Simulation summary

| Crystal | Space group | Case | Theory | Remark | Result |
|---|---|---|---|---|---|
| SrCu2TiO4 | P-1 | - | DFT-HSE06 | - | atomic volume 14 Å^3/atom |
| SrLi2Pt | Cmcm | - | PET-OMat-S (machine-learned potential) | - | lowest optical-branch frequency at the BZ center (negative for an imaginary mode) 41.46 cm⁻¹ |
| NaAgSe | P63/mmc | - | DFT-PBEsol | without LO-TO splitting | highest phonon wavenumber at q = 0 (without LO–TO splitting) 183 cm⁻¹ |
| Fr2TcCl6 | Fm-3m | - | r2SCAN+rVV10 | - | CBM effective mass 4.60 mₑ |
| TcAg2Zn | Fm-3m | - | DFT-r2SCAN | - | atomic volume 16 Å^3/atom |
| SmCrS3 | Pnma | - | DFT-r2SCAN | - | elastic stiffness C44 61.3 GPa; elastic stiffness C55 56.1 GPa; elastic stiffness C66 73.1 GPa |
| Bi2SbGaS6 | R3m | - | HISS+SOC | - | calculated Eg 0.8 eV |
| Y2ScNiCu2Al3 | Amm2 | - | DFT-r2SCAN | - | electric field gradient (EFG) Vzz at nickel nuclei 1.38 ×10²¹ V/m²; asymmetry parameter of the electric field gradient at Ni 0.18; absolute value of the nuclear quadrupole coupling constant of nickel 5.40 MHz; max. NQR freq. (Ni) 2.72 MHz; electric field gradient (EFG) Vzz at copper nuclei 4.46 ×10²¹ V/m²; asymmetry parameter of the electric field gradient at Cu 0.27 |
| Pt5Ga | Cmmm | - | DFT-r2SCAN | - | unscreened plasma frequency 4.62 eV; root-mean-square Fermi velocity 3.83 ×10⁵ m/s; product of electrical resistivity ρ and carrier mean free path λ 10.2 ×10⁻¹⁶ Ω m²; minimum plasma energy ħω_p 4.07 eV; ωp,max 5.13 eV; ρ0λ along the best axis 8.50 ×10⁻¹⁶ Ω m² |
| VRe7 | P4/mmm | - | DFT-PBEsol | - | elastic constant C33 457.2 GPa; elastic constant C44 173.4 GPa; νH 0.344; vL (polycrystal) 5.243 km s⁻¹; transverse sound velocity vt of the polycrystalline aggregate 2.559 km s⁻¹; Debye temperature (elastic) 351.6 K |
| NbAsS | Immm | - | PET-MAD-S 1.6 (machine-learned potential) | - | atomic volume 18 Å^3/atom |
| ScHf4Fe5 | P4/mmm | 57Fe Mössbauer spectrum | DFT-r2SCAN | - | average isomer shift relative to α-Fe -0.15 mm/s |
| VFeB | Pmma | - | DFT-r2SCAN | - | electronic DOS at the Fermi energy 0.55 per eV per atom |
| Ba2CoGa | R3m | +1% [11-20] uniaxial strain | PET-OMat-S (machine-learned potential) | - | lowest optical-branch frequency at the BZ center (negative for an imaginary mode) 42.20 cm⁻¹ |
| CdSiS | P3m1 | - | TM | doubtful: it includes the strain energy of another functional's geometry | ΔEf 0.0 eV atom⁻¹ |
| Na3ScPu2Se6 | C2/m | - | r2SCAN+rVV10 | - | electron effective mass mn* (density of states) 12 mₑ; CB effective density of states at 300 K 1e+21 cm^-3; CB1–CB2 separation within the CBM spin channel 0.00 eV; spin splitting between the conduction band edges 0.65 eV; hole effective mass mh* 0.63 mₑ; hole DOS effective mass 0.62 mₑ |
| Ba8PdO2 | C2/m | (010) surface, ending in 2 Ba over Ba4PdO2 | r2SCAN+rVV10 | - | Ba surface-atom displacement along the outward normal, referenced to the slab center 0.04 Å |
| Se-Te-Ge glass (26 at.% Te and 24 at.% Ge, balance Se) | - | - | r2SCAN+rVV10 | a learned potential made the glass; this method failed its lab check; its conductivities tend to be low | κAF at 100 K 0.115 W/mK; κAF at 150 K 0.121 W/mK; κAF at 200 K 0.124 W/mK; κAF at 250 K 0.125 W/mK; κAF at 400 K 0.127 W/mK; κAF at 500 K 0.127 W/mK |
| TlBa2YCu2O7 | P4/mmm | - | DFT-r2SCAN | - | electron effective mass mn* (density of states) 2.7 mₑ; CB effective density of states at 300 K 1.1e+20 cm^-3; CB1–CB2 separation within the CBM spin channel 0.00 eV; hole effective mass mh* 0.55 mₑ; hole DOS effective mass 2.9 mₑ; valence band effective density of states Nv at 300 K 1.3e+20 cm^-3 |
| Sc5GeSe5 | C2/m | (010) surface, ending in Sc5GeSe5 over Sc5GeSe5 | DFT-r2SCAN | - | direction-averaged surface stress (tensile positive) 1.3 N/m |
| CuCl | Pa-3 | holes | HSE06+SOC | - | peak relaxation-time-normalized power factor at 300 K 17 ×10¹⁰ W/(m K² s); peak relaxation-time-normalized power factor at 600 K 32 ×10¹⁰ W/(m K² s); peak relaxation-time-normalized power factor at 900 K 38 ×10¹⁰ W/(m K² s) |
| KLaTe2 | R-3m | Sb on Te's site, in the growth that favours it most | r2SCAN+rVV10 with HSE06 band edges | - | defect formation energy at mid-gap 0.89 eV |
| LiErGe | P-62m | - | DFT-r2SCAN | - | percentage change in lattice constant a for a volume change of 1% 0.39; linear strain along c (%) per 1% increase in volume 0.22 |
| Mg2PdSi2 | P4/mbm | - | mBEEF | - | atomic volume 16 Å^3/atom |